MnAlB (space group C2/m) by PBEsol+DMFT → electronic heat capacity coefficient 3.207 mJ/(mol K²)
Y2O2Te (space group Fddd) by r2SCAN → vibrational entropy S_vib at T = 50 K 14.0 J/(mol K), vibrational entropy S_vib at T = 100 K 44.5 J/(mol K), vibrational entropy S_vib at T = 200 K 98.0 J/(mol K), vibrational entropy S_vib at T = 298 K 139.0 J/(mol K), vibrational entropy S_vib at T = 600 K 219.5 J/(mol K), vibrational entropy S_vib at T = 1000 K 282.0 J/(mol K)
Sn3Sb4 (space group R-3m, #166) by r2SCAN+rVV10 → distance to the convex hull 19 meV/atom, energy of cohesion 3.08 eV/atom, D(E_F) 0.33 per eV per atom, bare linear specific-heat coefficient γ_b 5.46 mJ/(mol K²), ρ_calc 6.85 g/cm3, DFT+SOC formation energy 0.009 eV/atom
SrCuIrO5 (space group C2/c, #15) by r2SCAN → distance to the convex hull 62 meV/atom, energy of cohesion 4.76 eV/atom, D(E_F) 0.17 per eV per atom, bare linear specific-heat coefficient γ_b 3.20 mJ/(mol K²), ρ_calc 6.94 g/cm3, DFT+SOC formation energy -1.391 eV/atom